- Tl3Cu3Ta2S8 [C2], S vacancy, site 4c at 0.17 1.0 0.93: r2SCAN+rVV10 with HSE06 band edges (remark: further charges may be stable) zero-phonon line energy E_ZPL for capture of an electron by the defect with charge +1 1.57 eV, Franck-Condon shift dFC for capture of an electron by a center of charge +1 0.77 eV, mean energy of the phonons coupled to electron capture by a center of charge +1 10 meV, lower bound on the electron–phonon coupling strength (Huang–Rhys S) for electron capture at defect charge +1 73.7, classical ΔEb for nonradiative electron capture at charge +1 0.21 eV, PL band maximum ħω_max for radiative capture of a CBM electron in charge state +1 0.81 eV
- Ba5 O15 Ta4 [P3̄m1], Ta vacancy defect (Vac_{Ta}), site 2d at 1/3 2/3 0.9: r2SCAN with HSE06 band edges (remark: further charges may be stable) zero-phonon line energy E_ZPL for capture of an electron by the defect with charge 0 3.09 eV
- monazite-type BiAsO₄, N at the O position (N_{O}), site 4e at 0.36 0.6 0.03: r2SCAN with HSE06 band edges zero-phonon line energy E_ZPL for capture of an electron by the defect with charge 0 3.24 eV, Franck-Condon shift dFC for capture of an electron by a center of charge 0 1.34 eV, mean energy of the phonons coupled to electron capture by a center of charge 0 48 meV, lower bound on the electron–phonon coupling strength (Huang–Rhys S) for electron capture at defect charge 0 28.1, classical ΔEb for nonradiative electron capture at charge 0 0.68 eV, PL band maximum ħω_max for radiative capture of a CBM electron in charge state 0 1.91 eV
- Ba2 Hf3 O8 [C2/m], native O interstitial (Oᵢ): r2SCAN with HSE06 band edges (remark: further charges may be stable) ZPL energy for hole capture by the -2 charge state 3.11 eV, relaxation energy E_rel (hole capture, initial charge -2) 1.77 eV, PL band maximum ħω_max for radiative capture of a VBM hole in charge state -2 1.34 eV, free-to-bound emission linewidth at 300 K (hole capture in charge state -2) 0.75 eV
- o-HfO₂ [Pca2₁], interstitial Li atom (Liᵢ): r2SCAN with HSE06 band edges (remark: further charges may be stable) ZPL energy for hole capture by the 0 charge state 5.19 eV, relaxation energy E_rel (hole capture, initial charge 0) 1.15 eV, average phonon energy for hole capture in charge state 0 56 meV, lower limit on the Huang–Rhys factor for hole capture by a center of charge 0 20.3, classical hole capture barrier (q = 0) 3.58 eV, PL band maximum ħω_max for radiative capture of a VBM hole in charge state 0 4.05 eV
- Li1 O5 Te1 V1 [P2₁2₁2₁], Mg at the Li position (Mg_{Li}): r2SCAN with HSE06 band edges ZPL energy for hole capture by the 0 charge state 2.75 eV, relaxation energy E_rel (hole capture, initial charge 0) 1.05 eV, average phonon energy for hole capture in charge state 0 59 meV, lower limit on the Huang–Rhys factor for hole capture by a center of charge 0 17.7, classical hole capture barrier (q = 0) 0.69 eV, PL band maximum ħω_max for radiative capture of a VBM hole in charge state 0 1.70 eV
- B1 Cu1 O2 [I4̄2d], interstitial H atom (Hᵢ): r2SCAN with HSE06 band edges ZPL energy for hole capture by the 0 charge state 1.46 eV, relaxation energy E_rel (hole capture, initial charge 0) 0.42 eV, PL band maximum ħω_max for radiative capture of a VBM hole in charge state 0 1.03 eV, free-to-bound emission linewidth at 300 K (hole capture in charge state 0) 0.38 eV
- ordered Hg₀.₅Cd₀.₅O [C2/m], N at the O position (N_{O}): hybrid DFT (HSE06) (remark: The perfect crystal gains by a distortion that a defect or a carrier set off in another calculation, so it is probably unstable at 0 K, and these numbers are for the undistorted form) ZPL energy for hole capture by the -1 charge state 1.58 eV, relaxation energy E_rel (hole capture, initial charge -1) 0.49 eV, average phonon energy for hole capture in charge state -1 40 meV, lower limit on the Huang–Rhys factor for hole capture by a center of charge -1 12.3, classical hole capture barrier (q = -1) 0.61 eV, PL band maximum ħω_max for radiative capture of a VBM hole in charge state -1 1.09 eV